* InAlSe3 (space group R3c): PET-OMat-S+D3(BJ) (machine-learned potential) volume of the conventional unit cell (hexagonal axes) 682.0 Å³, number of formula units Z 6, volume per atom 22.73 Å³
* monoclinic Cs3IBr (space group P21/m, #11): r2SCAN+rVV10 cell volume V 629.5 Å³, number of atoms in the cell 10
* monoclinic Rh2BiPS2 (space group P21, #4): HSE06 conventional cell volume 206.7 Å³, number of formula units Z 2
* monoclinic PbCu2S3 (space group Cc, #9): HSE06 unit cell volume (24 atoms) 507.6 Å³, volume per atom 21.15 Å³
* rhombohedral MoS2: GFN1-xTB (tight binding) (remark: doubtful: it relaxed to a cell whose proportions differ from the given one's by over 8%) unit cell volume (hexagonal axes) 160.1 Å³, number of atoms in the cell 9, volume per atom 17.79 Å³
* trigonal V3W2Mo (space group P-3m1, #164): r2SCAN volume of the unit cell (Z = 1) 86.22 Å³
* tetragonal TiAu4 (space group I4/mmm, #139): PET-OMAD-S (machine-learned potential) unit-cell volume (10 atoms) 177.7 Å³
* cubic V2WRu (space group Fm-3m, #225): r2SCAN unit cell volume (Z = 4) 221.6 Å³, volume per atom 13.85 Å³
* WPd3 (space group I4/mmm): PET-OMAD-S (machine-learned potential) cell volume V 116.2 Å³, number of formula units Z 2
* GeBi2Se2Te2 (space group R-3m): PBEsol cell volume (hexagonal axes) 580.2 Å³, number of formula units Z 3
* tetragonal Ag3PdAl3 (space group I4mm, #107): EAM (force field) volume of the conventional unit cell 239.4 Å³, number of formula units Z 2
* rhombohedral Pd2Ni3 (space group R-3m, #166): MACE-MPA-0 (machine-learned potential) unit-cell volume (hexagonal axes) 193.4 Å³, number of formula units Z 3
* orthorhombic ScW5 (space group Cmmm, #65): PET-MAD-S 1.6 (machine-learned potential) volume of the unit cell 197.5 Å³, number of atoms in the cell 12
* rhombohedral Ga2TeSe (space group R3m, #160): PET-OMat-S+D3(BJ) (machine-learned potential) volume of the unit cell (hexagonal axes) 325.9 Å³, number of formula units Z 3
* trigonal K2PtC2 (space group P-3m1, #164): PET-OMat-S (machine-learned potential) volume of the conventional unit cell 122.9 Å³, number of atoms in the cell 5
* orthorhombic TaNbO4 (space group Cmmm, #65): LDA unit cell volume (12 atoms) 137.0 Å³
* orthorhombic LaScGe2 (space group Amm2, #38): TPSS unit-cell volume 187.0 Å³, number of atoms in the cell 8
* monoclinic Rb5Li5CdMn4Se10 (space group Cm, #8): r2SCAN+rVV10 cell volume (50 atoms) 1258 Å³, volume per atom 25.15 Å³
* orthorhombic Pt3Sb2 (space group Ibam, #72): r2SCAN+rVV10 unit-cell volume (20 atoms) 381.0 Å³, volume per atom 19.05 Å³
* trigonal CdGeI6 (space group P312, #149): PBE+D3(BJ) unit cell volume 294.2 Å³, number of formula units Z 1, volume per atom 36.78 Å³
* tetragonal Sc4Zr (space group I4/m, #87): HSE06 conventional cell volume 247.6 Å³, number of atoms in the cell 10
* cubic SrFeO3: PBEsol volume of the conventional unit cell 54.28 Å³, number of atoms in the cell 5, volume per atom 10.86 Å³
* tetragonal Tl2ZnF4 (space group I4/mmm, #139): LDA conventional cell volume 218.1 Å³, number of formula units Z 2
* ThOsIn (space group Pnma): r2SCAN volume of the conventional unit cell (Z = 4) 270.0 Å³, volume per atom 22.50 Å³
* tetragonal HgAsSb (space group P4/nmm, #129): PBEsol conventional cell volume (Z = 2) 145.7 Å³
* rhombohedral CdSb2I2 (space group R-3m, #166): vdW-DF-cx unit cell volume (hexagonal axes) 519.3 Å³, number of atoms in the cell 15
* tetragonal Fe2Co3Ag3 (space group P4mm, #99): SevenNet-l3i5 (machine-learned potential) unit cell volume (8 atoms) 113.1 Å³
* CsIBr2 (space group R-3m): r2SCAN+rVV10 volume of the unit cell (hexagonal axes, 12 atoms) 710.3 Å³, volume per atom 59.19 Å³
* cubic AgCo4MnSe8 (space group F-43m, #216): r2SCAN unit cell volume (Z = 4) 1061 Å³
* tetragonal In2BP2As (space group I-4m2, #119): PBEsol volume of the conventional unit cell 250.0 Å³, number of formula units Z 2, volume per atom 20.83 Å³
* trigonal DySiTe3 (space group P-31m, #162): r2SCAN conventional cell volume (10 atoms) 335.4 Å³
* monoclinic AuCuGa2TeSe3 (space group Cm, #8): r2SCAN+SOC conventional cell volume (16 atoms) 391.2 Å³